Calculated properties

Calculations on Sr2MgGa4Ge3 (P-4m2) with r²SCAN yield a V/N of 22.4 Å³/atom.
With r2SCAN+U+rVV10, we obtain for Cs2MoOCl5 (Cmcm) a V/N of 27.9 Å³/atom.
Calculations on SrMg2In4 (I4/mmm) with r²SCAN yield a V/N of 25.9 Å³/atom.
With r²SCAN, we obtain for La2Co2O5 (C2/c) a V/N of 12.9 Å³/atom.